Simulation summary

Ca₂AgIn (Pmma) by r2SCAN meta-GGA → average volume of calcium atoms by Bader partitioning 15.4 Å3, average volume of silver atoms by Bader partitioning 36.1 Å3, average volume of indium atoms by Bader partitioning 39.7 Å3
Ca₂LaAl (P4mm) by r2SCAN meta-GGA → average volume of calcium atoms by Bader partitioning 24.5 Å3, average volume of lanthanum atoms by Bader partitioning 44.8 Å3, average volume of aluminum atoms by Bader partitioning 44.7 Å3